compound  method  linear CTE α_avg (300 K) [×10⁻⁶ K⁻¹]  Grüneisen γ(300 K)  Cp at 300 K [J/(mol K)]  third-law entropy at 298.15 K [J/(mol K)]  measured
rock-salt KCl  PET-OMAD-S (machine-learned potential)  39.91  1.623  51.46  84.16  linear thermal expansion coefficient = 37 10⁻⁶/K (rocksalt, 293 K), Grüneisen parameter = 1.44 (300 K), heat capacity = 50.887 J/(mol K) (298.15 K, from polynomial fit to data), standard entropy = 82.59 J/(mol K) (sylvite, 298 K)